crystal; space group; theory; result
TaNi2P2; P-3m1; PBEsol+DMFT; electronic specific-heat coefficient γ 6.515 mJ/(mol K²)
Ti3TaIn2C2; P3m1, no. 156; r2SCAN; "hull distance 2 meV atom⁻¹; crystal binding energy relative to isolated atoms 5.99 eV atom⁻¹; DOS(EF) 0.34 per eV per atom; unrenormalized Sommerfeld coefficient γ0 6.40 mJ/(mol K²); theoretical density 7.96 g/cm3; ΔEf with SOC -0.736 eV atom⁻¹"